Ra₂FeNbO₆ [#225], neutral oxygen vacancy defect
functional: r2SCAN
change in net spin moment caused by a single vacancy: 0.19 Bohr magnetons

GdMo2SbO9 [C2/c], neutral O vacancy
functional: r2SCAN
change in net spin moment caused by a single vacancy: 0.00 Bohr magnetons